Computed values

a-Hf-Y-O-N (cation ratio Hf:Y = 53:47, N/(N+O) = 0.1)
functional: r2SCAN+rVV10
remark: a learned potential made the glass
Cahill–Pohl κ_min at room temperature: 0.89 W/(m·K)
glass-limit thermal conductivity from Cahill's formula for T ≫ ΘD: 0.98 W/(m·K)
longitudinal speed of sound: 4.94 km s⁻¹
transverse sound speed cT: 2.54 km s⁻¹

a-SiLaNbBiOx (Si:La:Nb:Bi = 43:24:19:14)
functional: r2SCAN+rVV10
remark: a learned potential made the glass
Cahill–Pohl κ_min at room temperature: 0.76 W/(m·K)
glass-limit thermal conductivity from Cahill's formula for T ≫ ΘD: 0.83 W/(m·K)
longitudinal speed of sound: 4.28 km s⁻¹
transverse sound speed cT: 2.32 km s⁻¹